Computed values

r2SCAN+U predicts that CoScAc2O6 (Fm-3m) has a magnetic moment per atom of 0.0 μ_B/atom.

Boltzmann equation in PET-MAD, on a structure that the potential relaxed and DFT didn't gives orthorhombic As2K2Tl (Pnma) (temperature: 300) a direction-averaged lattice thermal conductivity at 300 K from the phonon BTE with a machine-learning interatomic potential of 0.35 W/(m K), a BTE-calculated κ_latt in the direction of easiest heat flow at 300 K (ML interatomic potential) of 0.41 W/(m K), a min. principal κL (300 K, BTE, MLIP) of 0.31 W/(m K), a ratio of κL along the most conductive direction to that along the least conductive at 300 K (Boltzmann transport, ML interatomic potential) of 1.31, a κL,avg (300 K, isotopically pure, BTE, MLIP) of 0.35 W/(m K) and a MLIP-predicted mean relative line width of the phonon modes at 300 K from the Peierls-Boltzmann equation of 4.8 %.

DFT (r2SCAN) predicts that KLiBe2H6 (C2) has a density of 1.06 g/cc, a formation energy with respect to competing phases of -6 meV/atom and a cohesion energy of 2.69 eV per atom.

r2SCAN+rVV10 gives orthorhombic Ga2Na2S6Sn (Fdd2) an E_form of -0.9 eV per atom.